Calculated properties

Q: What does DFT (r2SCAN) give for YCu5 (space group F-43m)?
A: The calculated VBM–CBM gap is 0.00 eV.

Task: estimate the hybrid DFT (HSE06) result for Al2In2PAs3 (space group P3m1, #156).
Answer: calculated VBM–CBM gap 1.55 eV

Q: What does hybrid DFT (HSE06) give for Sc2O (space group I4_1/amd, #141)?
A: The calculated VBM–CBM gap is 0.00 eV.

Q: What does hybrid DFT (HSE06) give for RuY6O12 (space group R-3, #148)?
A: The calculated VBM–CBM gap is 1.09 eV.

Task: estimate the mBEEF result for MgSn2PbTe4 (space group Pmm2, #25) (remark: doubtful: the gap is so narrow that the bands may be crossed or inverted).
Answer: calculated VBM–CBM gap 0.05 eV

In the lab, CdSiAs2 (I-42d) shows a band gap of 1.6 eV.
Task: estimate the hybrid DFT (HSE06) result for cadmium silicon arsenide (space group P-4m2, #115).
Answer: calculated VBM–CBM gap 0.25 eV

Task: estimate the DFT (LDA) result for Fe3Pt2Co3 (space group R-3m, #166).
Answer: calculated VBM–CBM gap 0.00 eV

Q: What does DD-r²SCANH give for In5AuS4Se4 (space group P-42m, #111)?
A: The calculated VBM–CBM gap is 1.12 eV.

Q: What does BEEF-vdW give for Mo2Si (space group P4/nmm, #129)?
A: The calculated VBM–CBM gap is 0.00 eV.

Task: estimate the DFT (r2SCAN) result for NiRu3 (space group Pmm2, #25) ((001) plane strained biaxially by +0.75%).
Answer: calculated VBM–CBM gap 0.00 eV

Q: What does DFT (r2SCAN) give for CuIr5Mg6 (space group Cmmm, #65)?
A: The calculated VBM–CBM gap is 0.00 eV.

Task: estimate the DFT (r2SCAN) result for Co9CrV2 (space group P4/mmm, #123).
Answer: calculated VBM–CBM gap 0.00 eV

Task: estimate the hybrid DFT (HSE06) result for NbRb3Po4 (space group I-43m, #217).
Answer: calculated VBM–CBM gap 1.45 eV

Q: What does hybrid DFT (HSE06) give for MgCaK2F6 (space group P4/mmm, #123)?
A: The calculated VBM–CBM gap is 8.71 eV.

Q: What does hybrid DFT (HSE06) give for MgAg2SiTeSe3 (space group Cm, #8)?
A: The calculated VBM–CBM gap is 1.55 eV.

Task: estimate the LAK result for Ni2CuAl (space group P4/mmm).
Answer: calculated VBM–CBM gap 0.00 eV

Q: What does hybrid DFT (HSE06) give for PdNi3Fe (space group P-1, #2)?
A: The calculated VBM–CBM gap is 0.00 eV.

Q: What does DFT (r2SCAN) give for AgPt5 (space group P4/mmm, #123)?
A: The calculated VBM–CBM gap is 0.00 eV.

Task: estimate the hybrid DFT (HSE06) result for AlGa3As3Sb (space group R3m, #160).
Answer: calculated VBM–CBM gap 0.68 eV

Task: estimate the r²SCAN+rVV10 result for TaTl3S2 (space group P-6m2, #187).
Answer: calculated VBM–CBM gap 0.00 eV

Task: estimate the DFT (r2SCAN) result for Al3PdRhNiHf3 (space group P-6, #174).
Answer: calculated VBM–CBM gap 0.00 eV

Task: estimate the hybrid DFT (HSE06) result for K2Pd(NO3)4 (space group P21/c).
Answer: calculated VBM–CBM gap 4.12 eV

Q: What does hybrid DFT (HSE06) give for BeCdSn2P4 (space group I-4)?
A: The calculated VBM–CBM gap is 1.59 eV.

Measurements on MgTe (P63mc) find a band gap of 3.49 eV (β, wurtzite, direct).
Q: What does hybrid DFT (HSE06) give for wurtzite magnesium telluride?
A: The calculated VBM–CBM gap is 3.30 eV.

Experiment gives Ga0.6In0.4As (alloy, F-43m) a band gap of 0.9 eV (polycrystal, direct, n-type, extrapolated to 0 K, optical absorption).
Task: estimate the revPBE0 result for Ga3In2As5 (space group Imm2, #44).
Answer: calculated VBM–CBM gap 1.37 eV

Task: estimate the DFT (r2SCAN) result for Sn12Pd4Ba (space group Im-3, #204).
Answer: calculated VBM–CBM gap 0.00 eV

Task: estimate the hybrid DFT (HSE06) result for Cd2Hg3S5 (space group R3m) (-1.2% uniaxial strain along [1-100]).
Answer: calculated VBM–CBM gap 0.92 eV

Task: estimate the r²SCAN+U result for AmVP2O8 (space group C2/m, #12).
Answer: calculated VBM–CBM gap 0.59 eV

Q: What does HISS+SOC give for CdPb6Te7 (space group I4/mmm, #139)?
A: The calculated VBM–CBM gap is 0.37 eV.

Task: estimate the r²SCAN+SOC result for AuPd2Te6 (space group P-31c, #163).
Answer: calculated VBM–CBM gap 0.00 eV

Task: estimate the r²SCAN+rVV10 result for Bi4AuMg10 (space group I4/m, #87).
Answer: calculated VBM–CBM gap 0.00 eV

Q: What does DFT (r2SCAN) give for ZrB8 (space group I4/mmm)?
A: The calculated VBM–CBM gap is 0.00 eV.